According to r2SCAN, harmonic, Fr$_{2}$CsH$_{3}$ (P-3m1) (element: H) has a lowest optical phonon at Γ (negative if imaginary) by r2SCAN of 52 cm⁻¹, a highest phonon at Γ without the LO shift by r2SCAN of 481 cm⁻¹, a lowest phonon among the waves that double the cell (negative if imaginary) by r2SCAN of 6 cm⁻¹, a most imaginary phonon (negative, or 0 if there is none) by r2SCAN of 0 cm⁻¹, a top of the phonon spectrum by r2SCAN of 686 cm⁻¹ and a mean phonon frequency by r2SCAN of 251 cm⁻¹.

According to r2SCAN meta-GGA, Ba3Ir(CN)3 (P63/m) has a formation energy of -0.8 eV per atom.